monoclinic ordered BeSnAs1.5P0.5 [No. 5], neutral vacant phosphorus site, at the P-rich extreme by DFT-r2SCAN => defect formation energy 2.26 eV
Ba3MgNb2O9 [P-3m1], neutral O vacancy, O-rich by DFT-r2SCAN => defect formation energy 6.52 eV
Hf4NbCN4 [R3m], neutral N vacancy (site 2 of 4), 30-atom cell, from the pure elements by DFT-HSE06 (remark: doubtful: it includes the strain energy of another functional's geometry) => defect formation energy 2.10 eV
rhombohedral Bi8Se3 [No. 166], neutral vacant selenium site, Wyckoff position 6c at (0, 0, 0.28), Se-rich limit by r2SCAN+rVV10 (remark: ends as Bi on Se's site beside a vacancy of Bi) => defect formation energy 1.52 eV
rhombohedral InB4N4P [No. 160], neutral vacant phosphorus site, 40-atom supercell, referenced to the pure elements by DFT-PBEsol => defect formation energy 2.26 eV
orthorhombic WCoP [No. 62], neutral vacant phosphorus site, at the P-rich extreme by DFT-r2SCAN => defect formation energy 2.64 eV
Au4Ag [I4/mmm], neutral Ag interstitial, 25-atom cell, Ag-rich by DFT (LDA) (remark: doubtful: it includes the strain energy of another functional's geometry) => defect formation energy 2.95 eV
tetragonal FeBiO4 [No. 109], neutral vacant oxygen site (2-fold site), 36-atom supercell, referenced to the pure elements by DFT-HSE06 (remark: doubtful: it includes the strain energy of another functional's geometry) => defect formation energy 4.24 eV